cubic CsPbCl3(100)/tetragonal CuInS2(110) heterojunction, fit 2 | r2SCAN+rVV10 with HSE06 band edges | valence-band offset (CsPbCl3 minus CuInS2): -0.188 eV | conduction-band offset (CsPbCl3 minus CuInS2): 0.176 eV
trigonal NbSn3S2Se6 [P3m1, no. 156] | SevenNet-0 (machine-learned potential) (remark: doubtful: it includes the strain energy of another functional's geometry) | formation energy: -0.45 eV per atom
rhombohedral RbGdSe2 [R-3m, no. 166] | r2SCAN+rVV10 | average electron effective mass: 0.64 m0
La6RhPt2 [P21/c] | DFT (r2SCAN) | avg. Bader charge (La): 0.99 e | avg. Bader charge (Rh): -1.75 e | avg. Bader charge (Pt): -2.10 e